Computed values

Al3 Cu1 Mg2 (P6$_{3}$/mmc, #194) by r2SCAN → average atomic basin volume of magnesium from Bader analysis 6.5 Å3, average atomic basin volume of copper from Bader analysis 26.4 Å3, average atomic basin volume of aluminum from Bader analysis 20.5 Å3
Eu1 F5 K2 (Pnma, #62) by r2SCAN → average atomic basin volume of potassium from Bader analysis 18.5 Å3, average atomic basin volume of europium from Bader analysis 14.8 Å3, average atomic basin volume of fluorine from Bader analysis 15.9 Å3
Br4 Na1 Se1 (P$\bar{1}$, #2) by r²SCAN+rVV10 → average atomic basin volume of sodium from Bader analysis 9.5 Å3, average atomic basin volume of selenium from Bader analysis 19.5 Å3, average atomic basin volume of bromine from Bader analysis 37.2 Å3
N1 Sn1 Sr3 (C2/m, #12) by r²SCAN+rVV10 → average atomic basin volume of strontium from Bader analysis 22.3 Å3, average atomic basin volume of tin from Bader analysis 62.7 Å3, average atomic basin volume of nitrogen from Bader analysis 19.6 Å3
Sc2MgSiC (P4/mmm) by r2SCAN → average atomic basin volume of scandium from Bader analysis 11.2 Å3, average atomic basin volume of magnesium from Bader analysis 5.8 Å3, average atomic basin volume of silicon from Bader analysis 36.7 Å3, average atomic basin volume of carbon from Bader analysis 19.1 Å3
Fe7Zn (Fm-3m) by r2SCAN → average atomic basin volume of iron from Bader analysis 12.1 Å3, average atomic basin volume of zinc from Bader analysis 12.2 Å3
BaTeF6 (Fdd2) by r2SCAN → average atomic basin volume of barium from Bader analysis 23.6 Å3, average atomic basin volume of tellurium from Bader analysis 15.5 Å3, average atomic basin volume of fluorine from Bader analysis 14.9 Å3
Al3 Ni6 Zn1 (P2$_{1}$/m, #11) by r2SCAN → average atomic basin volume of nickel from Bader analysis 14.4 Å3, average atomic basin volume of zinc from Bader analysis 11.2 Å3, average atomic basin volume of aluminum from Bader analysis 5.6 Å3
Li2AgOsCl8 (P-1) by r²SCAN+rVV10 → average atomic basin volume of lithium from Bader analysis 3.8 Å3, average atomic basin volume of silver from Bader analysis 19.4 Å3, average atomic basin volume of osmium from Bader analysis 13.1 Å3, average atomic basin volume of chlorine from Bader analysis 28.6 Å3
LaCrN2 (Cmce) by r2SCAN → average atomic basin volume of lanthanum from Bader analysis 19.3 Å3, average atomic basin volume of chromium from Bader analysis 10.2 Å3, average atomic basin volume of nitrogen from Bader analysis 13.3 Å3
Al2 Pd3 Ti1 (P4/mmm, #123) by r2SCAN → average atomic basin volume of titanium from Bader analysis 11.2 Å3, average atomic basin volume of palladium from Bader analysis 21.4 Å3, average atomic basin volume of aluminum from Bader analysis 6.3 Å3
Al1 Ge2 In2 Rh1 Sc3 (Amm2, #38) by r2SCAN → average atomic basin volume of scandium from Bader analysis 12.1 Å3, average atomic basin volume of rhodium from Bader analysis 26.4 Å3, average atomic basin volume of indium from Bader analysis 21.5 Å3, average atomic basin volume of aluminum from Bader analysis 8.9 Å3, average atomic basin volume of germanium from Bader analysis 27.9 Å3